Task: estimate the r2SCAN result for tetragonal Ta$_3$PdIr$_2$ [P4/mmm].
Answer: conventional cell volume 95.61 Å³ and number of atoms in the cell 6

Task: estimate the r²SCAN+rVV10 result for trigonal Mg$_7$Fe$_4$O$_8$(OH)$_{10}$ [P3m1].
Answer: conventional cell volume 682.5 Å³ and number of formula units Z 2

Task: estimate the PBEsol result for orthorhombic Mn$_2$CuAu$_3$ [Cmmm].
Answer: conventional cell volume (12 atoms) 181.0 Å³ and volume per atom 15.09 Å³

Q: What does PET-OMAD-S (machine-learned potential) give for trigonal BaSrHgSb$_2$ [P3m1]?
A: The conventional cell volume is 171.5 Å³ and the number of atoms in the cell is 5.

Q: What does PBE give for antifluorite Na$_2$S [Fm$\bar{3}$m]?
A: The conventional cell volume (Z = 4) is 283.4 Å³.

Task: estimate the r2SCAN result for hexagonal Fe$_{12}$Co$_2$P$_7$ [P$\bar{6}$].
Answer: conventional cell volume (63 atoms) 686.1 Å³ and volume per atom 10.89 Å³

Q: What does HSE06 give for tetragonal Ta$_8$Ru$_3$Cu$_5$ [P4mm]?
A: The conventional cell volume (16 atoms) is 245.0 Å³ and the volume per atom is 15.31 Å³.

Task: estimate the PET-OMAD-S (machine-learned potential) result for cubic Ti$_3$Ge [Pm$\bar{3}$n].
Answer: conventional cell volume (Z = 2) 123.3 Å³

Q: What does r2SCAN give for triclinic NaNpTe$_2$O$_8$ [P$\bar{1}$]?
A: The conventional cell volume (12 atoms) is 188.2 Å³ and the volume per atom is 15.68 Å³.

Task: estimate the r2SCAN result for monoclinic KGaS$_2$ [C2].
Answer: conventional cell volume 490.4 Å³ and number of atoms in the cell 16

Q: What does r2SCAN give for orthorhombic LiSn$_2$N$_3$ [Cmc2$_1$]?
A: The conventional cell volume is 338.6 Å³, the number of formula units Z is 4 and the volume per atom is 14.11 Å³.

Task: estimate the PBEsol result for orthorhombic ordered Ni$_5$Al$_{0.5}$In$_{2.5}$ [Immm].
Answer: conventional cell volume 427.6 Å³, number of atoms in the cell 32 and volume per atom 13.36 Å³

Q: What does r²SCAN+rVV10 give for orthorhombic ordered MoS$_{0.5}$Se$_{1.5}$ [Pmn2$_1$]?
A: The conventional cell volume is 240.2 Å³ and the number of atoms in the cell is 12.

Task: estimate the r2SCAN result for tetragonal Ge$_4$Si [I4$_1$/amd].
Answer: conventional cell volume 444.0 Å³ and number of formula units Z 4

Task: estimate the r²SCAN+D3(BJ) result for trigonal MgZn$_3$Se$_2$Te$_2$ [P3m1].
Answer: conventional cell volume (8 atoms) 210.3 Å³ and volume per atom 26.29 Å³

Q: What does HSE06 give for orthorhombic TiZr$_2$Ag [Cmmm]?
A: The conventional cell volume (Z = 2) is 161.3 Å³.

Task: estimate the r2SCAN result for rhombohedral Mo$_2$SiO$_5$ [R32].
Answer: conventional cell volume (hexagonal axes, 96 atoms) 1135 Å³ and volume per atom 11.82 Å³

Q: What does PBEsol give for PtAu [P-6m2]?
A: The conventional cell volume (2 atoms) is 32.02 Å³.

Task: estimate the PBEsol result for tetragonal YAlAs$_2$ [P4/mmm].
Answer: conventional cell volume (4 atoms) 87.07 Å³

Task: estimate the r²SCAN+U result for YVO4 [I41/amd].
Answer: conventional cell volume 319.4 Å³ and number of atoms in the cell 24

Q: What does HSE06 give for senarmontite (Sb$_2$O$_3$)?
A: The conventional cell volume is 1517 Å³, the number of formula units Z is 16 and the volume per atom is 18.96 Å³.

Task: estimate the r²SCAN+D3(BJ) result for rhombohedral AgGaS$_2$ [R3m].
Answer: conventional cell volume (hexagonal axes, Z = 3) 224.5 Å³

Task: estimate the PBEsol result for Ti6WO12 [R-3].
Answer: conventional cell volume (hexagonal axes) 579.3 Å³ and number of formula units Z 3

Task: estimate the vdW-DF-cx result for rhombohedral Zr$_3$Te$_5$Se [R3].
Answer: conventional cell volume (hexagonal axes, Z = 3) 763.6 Å³

Task: estimate the r2SCAN result for rhombohedral HfN [R$\bar{3}$m].
Answer: conventional cell volume (hexagonal axes, 18 atoms) 209.2 Å³ and volume per atom 11.62 Å³

Q: What does PET-MAD-S 1.6 (machine-learned potential) give for V [Im-3m]?
A: The conventional cell volume is 26.95 Å³ and the number of atoms in the cell is 2.

Q: What does PBE give for tetragonal Mg$_2$AgSn$_2$ [I4$_1$/amd]?
A: The conventional cell volume (20 atoms) is 490.1 Å³ and the volume per atom is 24.51 Å³.

Task: estimate the r2SCAN result for HgZn3S4 [Pmn21].
Answer: conventional cell volume (16 atoms) 336.0 Å³ and volume per atom 21.00 Å³

Q: What does PBEsol give for monoclinic Ni$_3$Cu$_3$Sn$_2$ [Pm]?
A: The conventional cell volume is 104.2 Å³, the number of formula units Z is 1 and the volume per atom is 13.03 Å³.

Task: estimate the r2SCAN result for orthorhombic YSc$_2$Si$_4$ [Immm].
Answer: conventional cell volume (14 atoms) 257.9 Å³ and volume per atom 18.42 Å³

Q: What does PBE give for orthorhombic GdMnO$_3$ [Pnma]?
A: The conventional cell volume (Z = 4) is 236.2 Å³ and the volume per atom is 11.81 Å³.

Task: estimate the PBEsol result for monoclinic SnNi$_2$SeS$_2$ [C2/m].
Answer: conventional cell volume 409.0 Å³, number of atoms in the cell 24 and volume per atom 17.04 Å³